First-principles data

Compound & Space group & Method & Result \\
\hline
Y3Hf3Rh9Si2 & P-62m & r2SCAN & electrons per atom (filled shells, Si 3p) 2.7; band centre from the Fermi level (filled shells, Si 3p) -4.47 eV \\
Ho$_2$Nb$_3$Ge$_4$ & Pnma & r2SCAN & electrons per atom (filled shells, Ho 5d) 2.3; band centre from the Fermi level (filled shells, Ho 5d) -2.47 eV; electrons per atom (filled shells, Nb 4d) 4.3; band centre from the Fermi level (filled shells, Nb 4d) -2.03 eV; electrons per atom (filled shells, Ge 4s) 1.3; band centre from the Fermi level (filled shells, Ge 4s) -9.00 eV \\
Pb$_2$MnPuO$_6$ & C2/m & r2SCAN+U & electrons per atom (filled shells, Pu 6d) 1.6; band centre from the valence band top (filled shells, Pu 6d) -4.51 eV; electrons per atom (filled shells, Pu 5f) 4.9; band centre from the valence band top (filled shells, Pu 5f) -1.65 eV; electrons per atom (filled shells, O 2p) 4.8; band centre from the valence band top (filled shells, O 2p) -2.87 eV \\
Sr2CuAg2 & C2/m & r2SCAN & electrons per atom (filled shells, Cu 3d) 9.9; band centre from the Fermi level (filled shells, Cu 3d) -2.65 eV; electrons per atom (filled shells, Ag 4d) 9.9; band centre from the Fermi level (filled shells, Ag 4d) -5.09 eV \\
Nb6FeSn & Pm-3 & r2SCAN & electrons per atom (filled shells, Sn 5p) 2.8; band centre from the Fermi level (filled shells, Sn 5p) -3.45 eV \\
YMoN$_3$ & Cmcm & r2SCAN & electrons per atom (filled shells, Y 4d) 1.3; band centre from the valence band top (filled shells, Y 4d) -3.46 eV; electrons per atom (filled shells, Mo 4d) 3.8; band centre from the valence band top (filled shells, Mo 4d) -4.41 eV; electrons per atom (filled shells, N 2p) 4.0; band centre from the valence band top (filled shells, N 2p) -3.06 eV \\
Tl4MgCl6 & R-3c & r2SCAN+rVV10 & electrons per atom (filled shells, Tl 6s) 1.9; band centre from the valence band top (filled shells, Tl 6s) -3.17 eV; electrons per atom (filled shells, Tl 6p) 0.7; electrons per atom (filled shells, Cl 3p) 5.5; band centre from the valence band top (filled shells, Cl 3p) -1.99 eV \\
TaIrSi & Pnma & r2SCAN & electrons per atom (filled shells, Ta 5d) 4.1; band centre from the Fermi level (filled shells, Ta 5d) -3.12 eV; electrons per atom (filled shells, Ir 5d) 8.0; band centre from the Fermi level (filled shells, Ir 5d) -4.07 eV; electrons per atom (filled shells, Si 3p) 2.9; band centre from the Fermi level (filled shells, Si 3p) -4.98 eV \\
RbNiPS$_4$ & I4/mcm & r2SCAN+rVV10 & electrons per atom (filled shells, Rb 4p) 6.0; band centre from the valence band top (filled shells, Rb 4p) -10.69 eV; electrons per atom (filled shells, Ni 3d) 8.8; band centre from the valence band top (filled shells, Ni 3d) -1.13 eV; electrons per atom (filled shells, P 3p) 2.8; electrons per atom (filled shells, S 3p) 4.6 \\
LaCu$_2$GeSi & I4mm & r2SCAN & electrons per atom (filled shells, Ge 4s) 1.4; band centre from the Fermi level (filled shells, Ge 4s) -8.92 eV; electrons per atom (filled shells, Ge 4p) 3.2; band centre from the Fermi level (filled shells, Ge 4p) -3.10 eV; electrons per atom (filled shells, Si 3p) 3.1; band centre from the Fermi level (filled shells, Si 3p) -3.23 eV \\
V$_4$Mn$_3$Co & Pmmm & r2SCAN & electrons per atom (filled shells, V 3d) 3.9; band centre from the Fermi level (filled shells, V 3d) -2.11 eV; electrons per atom (filled shells, Mn 3d) 5.8; band centre from the Fermi level (filled shells, Mn 3d) -2.55 eV; electrons per atom (filled shells, Co 3d) 7.8; band centre from the Fermi level (filled shells, Co 3d) -2.42 eV \\
SrPdCuSb$_2$ & I$\bar{4}$m2 & r2SCAN & electrons per atom (filled shells, Pd 4d) 9.5; band centre from the Fermi level (filled shells, Pd 4d) -3.32 eV; electrons per atom (filled shells, Cu 3d) 9.8; band centre from the Fermi level (filled shells, Cu 3d) -3.20 eV; electrons per atom (filled shells, Sb 5s) 1.7; band centre from the Fermi level (filled shells, Sb 5s) -10.00 eV \\
C28H28Cu2I2N6S2 & P-1 & r2SCAN+rVV10 & electrons per atom (filled shells, C 2p) 2.7; band centre from the valence band top (filled shells, C 2p) -6.21 eV; electrons per atom (filled shells, S 3p) 3.8; band centre from the valence band top (filled shells, S 3p) -3.79 eV; electrons per atom (filled shells, I 5p) 5.6; band centre from the valence band top (filled shells, I 5p) -2.09 eV \\
ScGeF$_7$ & P2$_1$/m & r2SCAN & electrons per atom (filled shells, Sc 3d) 0.9; band centre from the valence band top (filled shells, Sc 3d) -2.96 eV; electrons per atom (filled shells, Ge 4s) 0.5; band centre from the valence band top (filled shells, Ge 4s) -7.17 eV; electrons per atom (filled shells, Ge 4p) 0.7; band centre from the valence band top (filled shells, Ge 4p) -4.31 eV \\
CaMn(PO$_4$)$_2$ & P$\bar{3}$ & r2SCAN+U & electrons per atom (filled shells, Mn 3d) 4.7; band centre from the valence band top (filled shells, Mn 3d) -4.43 eV; electrons per atom (filled shells, P 3p) 1.0; band centre from the valence band top (filled shells, P 3p) -5.17 eV; electrons per atom (filled shells, O 2p) 5.0; band centre from the valence band top (filled shells, O 2p) -2.97 eV \\
Sc6Sn2B & Fm-3m & r2SCAN & electrons per atom (filled shells, B 2p) 2.8; band centre from the Fermi level (filled shells, B 2p) -2.05 eV \\
La$_2$RhAg & P2$_1$/m & r2SCAN & electrons per atom (filled shells, La 5d) 2.1; band centre from the Fermi level (filled shells, La 5d) -1.98 eV; electrons per atom (filled shells, La 4f) 0.2; band centre from the Fermi level (filled shells, La 4f) -1.95 eV; electrons per atom (filled shells, Rh 4d) 8.3; band centre from the Fermi level (filled shells, Rh 4d) -2.54 eV \\
Cs2LiAcCl6 & Fm-3m & r2SCAN+rVV10 & electrons per atom (filled shells, Cs 5p) 6.0; band centre from the valence band top (filled shells, Cs 5p) -6.00 eV; electrons per atom (filled shells, Ac 6d) 1.7; electrons per atom (filled shells, Ac 5f) 0.5; band centre from the valence band top (filled shells, Ac 5f) -0.94 eV; electrons per atom (filled shells, Cl 3p) 5.6 \\
BiSc$_2$WO$_8$ & Cmmm & r2SCAN & electrons per atom (filled shells, W 5d) 3.0; band centre from the Fermi level (filled shells, W 5d) -5.35 eV; electrons per atom (filled shells, O 2p) 4.9; band centre from the Fermi level (filled shells, O 2p) -3.40 eV \\
C$_6$H$_8$Cl$_2$N$_4$ & C2/c & r2SCAN+rVV10 & electrons per atom (filled shells, Cl 3p) 5.7; band centre from the valence band top (filled shells, Cl 3p) -1.04 eV \\
Ti$_2$Pt$_3$Ga & P2/m & r2SCAN & electrons per atom (filled shells, Ti 3d) 2.8; band centre from the Fermi level (filled shells, Ti 3d) -2.24 eV; electrons per atom (filled shells, Pt 5d) 8.9; band centre from the Fermi level (filled shells, Pt 5d) -4.13 eV; electrons per atom (filled shells, Ga 4s) 1.1; band centre from the Fermi level (filled shells, Ga 4s) -7.93 eV \\
CsTlSc2S4 & P-6m2 & r2SCAN & electrons per atom (filled shells, S 3p) 4.9; band centre from the valence band top (filled shells, S 3p) -2.31 eV \\
HoPtSb & F$\bar{4}$3m & r2SCAN & electrons per atom (filled shells, Ho 5d) 2.2; band centre from the valence band top (filled shells, Ho 5d) -3.14 eV; electrons per atom (filled shells, Pt 5d) 9.0; band centre from the valence band top (filled shells, Pt 5d) -3.92 eV; electrons per atom (filled shells, Sb 5s) 1.5; band centre from the valence band top (filled shells, Sb 5s) -10.24 eV \\
Nb$_2$Rh$_2$InBi & I$\bar{4}$2d & r2SCAN & electrons per atom (filled shells, Nb 4d) 4.1; band centre from the valence band top (filled shells, Nb 4d) -2.06 eV; electrons per atom (filled shells, Rh 4d) 8.3; band centre from the valence band top (filled shells, Rh 4d) -2.99 eV; electrons per atom (filled shells, In 5s) 1.1; band centre from the valence band top (filled shells, In 5s) -5.90 eV \\
LiBiCdF6 & P-31c & r2SCAN & electrons per atom (filled shells, F 2p) 5.7; band centre from the valence band top (filled shells, F 2p) -2.75 eV \\
Zr$_2$Pd$_2$Zn$_3$ & C2/m & r2SCAN & electrons per atom (filled shells, Zr 4d) 3.3; band centre from the Fermi level (filled shells, Zr 4d) -2.09 eV; electrons per atom (filled shells, Pd 4d) 9.3; band centre from the Fermi level (filled shells, Pd 4d) -3.81 eV; electrons per atom (filled shells, Zn 3d) 9.9; band centre from the Fermi level (filled shells, Zn 3d) -7.41 eV \\
RhPt$_6$Cu & C2/m & r2SCAN & electrons per atom (filled shells, Rh 4d) 8.2; band centre from the Fermi level (filled shells, Rh 4d) -2.72 eV; electrons per atom (filled shells, Pt 5d) 8.9; band centre from the Fermi level (filled shells, Pt 5d) -3.50 eV; electrons per atom (filled shells, Cu 3d) 9.7; band centre from the Fermi level (filled shells, Cu 3d) -2.36 eV \\
Fr$_3$PuO$_4$(OH)$_2$·3H$_2$O & C2/c & r2SCAN+U & electrons per atom (filled shells, Pu 6d) 1.7; band centre from the valence band top (filled shells, Pu 6d) -3.07 eV; electrons per atom (filled shells, Pu 5f) 4.8; band centre from the valence band top (filled shells, Pu 5f) -1.38 eV; electrons per atom (filled shells, O 2p) 4.8; band centre from the valence band top (filled shells, O 2p) -2.51 eV \\
NbTe$_2$ & P6$_3$/mmc & r2SCAN+rVV10 & electrons per atom (filled shells, Nb 4d) 4.3; band centre from the Fermi level (filled shells, Nb 4d) -2.51 eV; electrons per atom (filled shells, Te 5s) 1.8; band centre from the Fermi level (filled shells, Te 5s) -11.35 eV; electrons per atom (filled shells, Te 5p) 4.2; band centre from the Fermi level (filled shells, Te 5p) -3.01 eV \\
Y2FeZnC & P4/mmm & r2SCAN & electrons per atom (filled shells, C 2p) 3.5; band centre from the Fermi level (filled shells, C 2p) -3.07 eV \\
LiBaGaF6 & P312 & r2SCAN & electrons per atom (filled shells, F 2p) 5.7; band centre from the valence band top (filled shells, F 2p) -1.09 eV \\
Mg$_2$Zr$_2$Zn$_{15}$ & R$\bar{3}$m & r2SCAN & electrons per atom (filled shells, Zr 4d) 3.8; band centre from the Fermi level (filled shells, Zr 4d) -1.85 eV; electrons per atom (filled shells, Zn 3d) 10; band centre from the Fermi level (filled shells, Zn 3d) -7.97 eV \\